Crystal  Space group  System  experimental value  Method  Remark  Result
rhombohedral Sb$_2$Te$_3$  -  B$_{Sb}$ defect, substitution level 1/14  undoped Sb2Te3 (tetradymite, R-3m): band gap 0.3 eV (298 K)  CAM-B3LYP  -  computed widest gap near the Fermi level 2.866 eV; computed gap between filled and empty levels 2.866 eV
CaTiIr2Al  I-4m2  -  -  DFT (r2SCAN)  -  bulk modulus 135 GPa
C$_{16}$H$_{18}$N$_4$O$_2$  P-1, No. 2  -  -  r²SCAN+rVV10  -  electrons per atom (filled shells, C 2p) 2.8; band centre from the valence band top (filled shells, C 2p) -4.69 eV; electrons per atom (filled shells, H 1s) 0.7; band centre from the valence band top (filled shells, H 1s) -5.33 eV; electrons per atom (filled shells, O 2p) 4.7; band centre from the valence band top (filled shells, O 2p) -2.39 eV
AgAsSeO$_6$  P312, No. 149  -  -  r²SCAN + spin-orbit coupling  The undoped crystal's own electrons and holes change the coefficient by 10 μV/K or more up to 10¹⁸ per cm³ at 600 K and up to 10¹⁹ at 900 K, and the second set's often at heavier doping and lower temperature too. Those values, of which some even have their sign reversed, hang on the gap, and on giving electrons and holes the same relaxation time. r2SCAN usually makes a gap too narrow. HSE06 gives these bands a gap of 1.97 eV  undoped Seebeck coefficient (a, 600 K) -420 μV/K; undoped Seebeck coefficient (a, 900 K) -290 μV/K; undoped Seebeck coefficient (c, 600 K) -142 μV/K; undoped Seebeck coefficient (c, 900 K) -88 μV/K
Ag4In3  I4/mmm  -  -  DFT (r2SCAN)  -  wavelength (dip in reflectance) 520 nm; reflectance (dip in reflectance) 74 %
Cs$_2$LiInF$_6$  P-3m1, No. 164  [11-20], [0001] shear strain component = +2.25%  -  DFT (r2SCAN)  -  lowest optical phonon at the zone centre (negative if imaginary) 44.08 cm⁻¹
gadolinium oxide (110) (Ia-3) covered by tantalum diboride (10-11) (P6/mmm)  -  -  -  r²SCAN+rVV10  this method failed a lab check: work of separation  work of separation 1.35 J/m²
Cs$_4$PtTe  P4/mmm, No. 123  -  -  DFT (r2SCAN)  -  mean Bader charge (Cs) 0.72 e; mean Bader charge (Pt) -1.41 e; mean Bader charge (Te) -1.45 e
NaPrTe$_2$  Fd-3m, No. 227  Te$_{i}$ defect  -  r²SCAN+rVV10 with HSE06 band edges  4f levels left out  transition level above valence band (+2/0) 0.42 eV; transition level below conduction band (+2/0) 1.21 eV
Cs3NbSe4  Pnma  -  -  r²SCAN+rVV10  -  rms displacement at 298 K (Cs, a) 0.172 Å; rms displacement at 298 K (Cs, b) 0.207 Å; rms displacement at 298 K (Cs, c) 0.170 Å; rms displacement at 298 K (Nb, a) 0.129 Å; rms displacement at 298 K (Nb, b) 0.157 Å; rms displacement at 298 K (Nb, c) 0.127 Å
MgGe2Se3  Immm  electrons  -  r²SCAN + spin-orbit coupling  The undoped crystal's own electrons and holes change the coefficient by 10 μV/K or more up to 10¹⁹ per cm³ at 900 K, and the second set's often at heavier doping and lower temperature too. Those values hang on the gap, and on giving electrons and holes the same relaxation time. r2SCAN usually makes a gap too narrow. HSE06 gives these bands a gap of 0.88 eV  Seebeck coefficient at 300 K (doping 1e+18 per cm³) -471 μV/K; Seebeck coefficient at 300 K (doping 1e+19 per cm³) -287 μV/K; Seebeck coefficient at 300 K (doping 1e+20 per cm³) -145 μV/K; Seebeck coefficient at 300 K (doping 1e+21 per cm³) -53 μV/K
Fe$_3$Si$_4$O$_{12}$  P-1, No. 2  -  -  r²SCAN+U+rVV10  -  largest atomic moment 3.91 μB; magnetisation 0.00 T; lead of parallel spins over the best other order -40.7 meV per magnetic atom
ordered Ga$_{0.5}$Al$_{0.5}$BO$_3$  R-3, No. 148  -  -  DFT (r2SCAN)  -  electron Frohlich coupling 2.57; electron polaron binding 237 meV; electron polaron mass 1.6 m_e; hole Frohlich coupling 3.61; hole polaron binding 345 meV; hole polaron mass 5.2 m_e
Ti$_3$NiRu$_2$  P4/mmm, No. 123  -  -  DFT (r2SCAN)  -  permittivity at 633 nm (ε1) 13; permittivity at 633 nm (ε2) 28
KTl$_2$IrBr$_8$  P2/m, No. 10  -  -  r²SCAN+rVV10  -  states at Fermi level with spin-orbit coupling 0.45 per eV per atom
Rb2Na2HgAs2  R-3m  -  -  r²SCAN+rVV10  -  field gradient Vzz (Rb) 0.98 ×10²¹ V/m²; field gradient's asymmetry (Rb) 0.00; quadrupole coupling size (Rb) 3.16 MHz; highest NQR line (Rb) 1.58 MHz; field gradient Vzz (Na) 1.42 ×10²¹ V/m²; field gradient's asymmetry (Na) 0.00
Sc$_3$CoAl$_3$Ge$_2$  P-62m, No. 189  -  -  DFT (r2SCAN)  -  shear modulus 87.4 GPa; Young's modulus 207 GPa; Poisson ratio 0.19; density 4.62 g/cm³; hydrostatic bulk modulus 110 GPa; universal anisotropy index 0.15
TiAl$_3$C$_3$  P6$_3$/mmc, No. 194  wavelength: 633, thickness: 10  -  DFT (r2SCAN)  -  redness a* 4; yellowness b* 4; chroma C* 6; share of sunlight that a flat surface absorbs 63 %; transmittance of daylight through a film 10 nm thick 57 %; width of the hyperbolic range of photon energy 0.90 eV
SrLa$_2$Rh  P6$_3$/mmc, No. 194  -  -  DFT (r2SCAN)  -  electrons per atom (filled shells, La 5d) 2.1; band centre from the Fermi level (filled shells, La 5d) -1.77 eV; electrons per atom (filled shells, La 4f) 0.2; band centre from the Fermi level (filled shells, La 4f) -2.24 eV; electrons per atom (filled shells, Rh 4d) 8.3; band centre from the Fermi level (filled shells, Rh 4d) -2.83 eV
Zr$_3$P(310) surface  I-4, No. 82  -  -  DFT (r2SCAN)  -  surface energy 1.84 J/m2
As$_2$Ge$_3$S$_3$Te$_3$  R3m, No. 160  using the Sc$_2$Ge$_3$S$_3$Te$_3$ cell parameters  -  hybrid DFT (HSE06)  -  computed band gap 0.00 eV
Sc2Cu17  P63/mmc  -  -  DFT (r2SCAN)  -  bulk modulus 141 GPa
VNiPt$_2$  I4/mmm, No. 139  -  -  DFT (r2SCAN)  -  computed band gap 0.00 eV
ZrPd$_3$Zn$_2$  P-3m1, No. 164  -  -  DFT (r2SCAN)  -  absorption of a small sphere in water (400 to 700 nm) 20 μm²/μm³; absorption of a small sphere in water (700 to 1350 nm) 6.4 μm²/μm³
BaMg(CO$_3$)$_2$  R-3, No. 148  H$_{i}$ defect  -  r²SCAN with HSE06 band edges  -  transition level above valence band (+1/-1) 3.08 eV; transition level below conduction band (+1/-1) 3.17 eV
MgZn2Se3  Cc  Se on Zn's site, site 4a at 0.0 0.42 0.0, in the growth that favours it most  -  r²SCAN with HSE06 band edges  -  formation energy with Fermi level at valence band top (charge +2) 0.77 eV; formation energy with Fermi level at valence band top (charge +1) 1.09 eV; formation energy with Fermi level at valence band top (charge 0) 1.79 eV; formation energy with Fermi level at valence band top (charge -1) 3.69 eV; formation energy with Fermi level at valence band top (charge -2) 5.68 eV
amorphous Si$_{0.39}$S$_{0.36}$Ge$_{0.25}$  -  -  -  r²SCAN with HSE06's shift  a learned potential made the glass; this method failed a lab check: Tauc gap, between like materials  computed Tauc gap 1.330 eV
CsOH·3H$_2$O  P2$_1$/c, No. 14  Li$_{i}$ defect  -  DD-RSH-CAM  further charges may be stable  transition level above valence band (+1/0) 8.49 eV; transition level below conduction band (+1/0) 1.04 eV
Sc$_5$Ru$_4$Au  P4/mmm, No. 123  -  -  DFT (r2SCAN)  metallic, and in good metals electrons carry most of the heat  bulk over shear modulus 2.41; longitudinal sound speed 5.22 km/s; transverse sound speed 2.70 km/s; mean sound speed 3.02 km/s; Debye temperature 351 K; minimum lattice thermal conductivity 0.90 W/(m K)
MgP$_2$  P4$_3$2$_1$2, No. 96  Se$_{P}$ defect, Wyckoff 8b, (x, y, z) = (0.02, 0.02, 0.63)  -  r²SCAN with HSE06 band edges  -  zero phonon line (hole capture at charge 0) 1.44 eV; relaxation energy (hole capture at charge 0) 0.71 eV; mean phonon energy (hole capture at charge 0) 23 meV; lower bound on the Huang Rhys factor (hole capture at charge 0) 31.1; classical barrier to nonradiative capture (hole capture at charge 0) 0.19 eV; emission peak if radiative (hole capture at charge 0) 0.73 eV
Sc$_2$WC$_3$  Pbam, No. 55  -  -  DFT (r2SCAN)  -  interband ε2 (0.5 eV) 39; interband ε2 (0.75 eV) 31; interband ε2 (1 eV) 28; interband ε2 (1.25 eV) 22; interband ε2 (1.5 eV) 18; interband ε2 (2 eV) 14
Fe$_4$Ni$_3$  P-1, No. 2  -  -  DFT (r2SCAN)  -  log moment slope with log volume 0.52